{"compound": "TaPtGe", "space_group": "No. 11", "method": "BEEF-vdW", "volume of the conventional unit cell (6 atoms) [Å³]": 100.4, "volume per atom [Å³]": 16.73}
{"compound": "calcite (CaCO3)", "method": "r2SCAN+rVV10", "volume of the conventional unit cell (hexagonal axes) [Å³]": 363.0, "number of atoms in the cell": 30, "volume per atom [Å³]": 12.10}
{"compound": "ZrSe2", "space_group": "No. 14", "method": "DFT-LDA", "volume of the conventional unit cell (Z = 4) [Å³]": 268.6}
{"compound": "YbPd2Pt", "space_group": "No. 123", "method": "PET-OMat-S (machine-learned potential)", "volume of the conventional unit cell [Å³]": 68.20, "number of atoms in the cell": 4}
{"compound": "Hf2VPt", "space_group": "No. 225", "method": "WC", "volume of the conventional unit cell [Å³]": 277.2, "number of atoms in the cell": 16, "volume per atom [Å³]": 17.33}
{"compound": "TiO2-II", "space_group": "Pbcn", "method": "DFT (PBE)", "volume of the conventional unit cell (12 atoms) [Å³]": 126.1}
{"compound": "HfSnSe4", "space_group": "No. 164", "method": "PBE+D3(BJ)", "volume of the conventional unit cell [Å³]": 150.1, "number of formula units Z": 1}
{"compound": "Zr2GeSiO8", "space_group": "I-4", "method": "SevenNet-0 (machine-learned potential)", "volume of the conventional unit cell [Å³]": 251.9, "number of atoms in the cell": 24}
{"compound": "HfZrIr2Sb2", "space_group": "P-4m2", "method": "DFT (r2SCAN)", "volume of the conventional unit cell (6 atoms) [Å³]": 125.9}
{"compound": "Ba2GaSe3", "space_group": "No. 64", "method": "DFT (r2SCAN)", "volume of the conventional unit cell [Å³]": 1611, "number of atoms in the cell": 48, "volume per atom [Å³]": 33.57}
{"compound": "NiMnF8", "space_group": "No. 13", "method": "r2SCAN+rVV10", "volume of the conventional unit cell [Å³]": 215.2, "number of formula units Z": 2}
{"compound": "FeIrO4", "space_group": "No. 65", "method": "DFT (r2SCAN)", "volume of the conventional unit cell (Z = 2) [Å³]": 125.8, "volume per atom [Å³]": 10.48}
{"compound": "Mg2TeS", "space_group": "No. 115", "method": "AM05", "volume of the conventional unit cell [Å³]": 113.1, "number of formula units Z": 1}
{"compound": "La2RuTiO6", "space_group": "No. 123", "method": "DFT (r2SCAN)", "volume of the conventional unit cell [Å³]": 123.4, "number of atoms in the cell": 10}
{"compound": "IrAsTe", "space_group": "Pca21", "method": "hybrid DFT (HSE06)", "volume of the conventional unit cell [Å³]": 234.8, "number of atoms in the cell": 12}
{"compound": "La4Y3Pd3", "space_group": "No. 186", "method": "DFT (PBE)", "volume of the conventional unit cell (20 atoms) [Å³]": 590.6}